Si3P4 in Fd-3m; GGA-PBEsol; unit cell volume 945.2 Å³; number of atoms in the cell 56; volume per atom 16.88 Å³
dibromogermane in No. 15; HSE06+D3; unit cell volume (Z = 8) 1001 Å³
Si4GeC3 in No. 215; SevenNet-l3i5 (machine-learned potential); unit cell volume 103.0 Å³; number of atoms in the cell 8
InPd2Pt in No. 123; rMS-RPBEl; unit cell volume (Z = 1) 63.69 Å³
cadmium indium selenide in No. 121; r2SCAN+SOC; unit cell volume 408.1 Å³; number of formula units Z 2; volume per atom 29.15 Å³
barium tantalum gallium silicate in No. 150; r²SCAN; unit cell volume 328.4 Å³; number of formula units Z 1; volume per atom 14.28 Å³
Sn2La2Sr in No. 127; MACE-MPA-0 (machine-learned potential); unit cell volume 345.0 Å³; number of atoms in the cell 10
PtNbSi in No. 216; LDA; unit cell volume (12 atoms) 206.8 Å³
Rh2Mn2Ca2AsP3 in No. 5; PET-OMat-S (machine-learned potential); unit cell volume (20 atoms) 323.3 Å³; volume per atom 16.17 Å³
MoVTiN3 in No. 156; GGA-PBE; unit cell volume (Z = 1) 56.89 Å³; volume per atom 9.482 Å³
rock-salt potassium iodide; r²SCAN; unit cell volume 357.1 Å³; number of atoms in the cell 8
C28H26Cu2N6S4 in P-1; r2SCAN+rVV10; unit cell volume 685.1 Å³; number of formula units Z 1